Calculated properties

compound & symmetry & case & method & result \\
\hline
monoclinic Mo2Co3Ir3 & Pm & - & DFT-r2SCAN & theoretical band gap including spin-orbit coupling 0.00 eV \\
trigonal Hf3NbMn8 & P3m1 & - & DFT-r2SCAN & theoretical band gap including spin-orbit coupling 0.00 eV \\
cubic HfTiMoRh & F-43m & - & DFT-r2SCAN & theoretical band gap including spin-orbit coupling 0.00 eV \\
monoclinic Ca2MgPt2Al3 & Cm & - & DFT-r2SCAN & theoretical band gap including spin-orbit coupling 0.00 eV \\
Au4InBi & F-43m & - & DFT-r2SCAN & theoretical band gap including spin-orbit coupling 0.00 eV \\
cubic Yb4MgPd & F-43m & - & DFT-r2SCAN & theoretical band gap including spin-orbit coupling 0.00 eV \\
HfxZr1−xS3 (x = 0.5) & P21/m & statistically disordered mixed crystal & DFT-HSE06 & theoretical band gap including spin-orbit coupling 1.96 eV; theoretical minimum direct energy gap 2.03 eV; theoretical band-gap bowing 0.05 eV \\
orthorhombic Mg2Pt5Ga & Pbam & - & DFT-r2SCAN & theoretical band gap including spin-orbit coupling 0.00 eV \\
tetragonal HfRh6Sb & P4/mmm & - & DFT-r2SCAN & theoretical band gap including spin-orbit coupling 0.00 eV \\
monoclinic FePt4 & C2 & - & DFT-r2SCAN & theoretical band gap including spin-orbit coupling 0.00 eV \\
monoclinic La2SnTe & C2/c & - & DFT-HSE06 & theoretical band gap including spin-orbit coupling 0.00 eV \\
Ce2ONTe & I-4m2 & - & DFT-r2SCAN & theoretical band gap including spin-orbit coupling 0.00 eV \\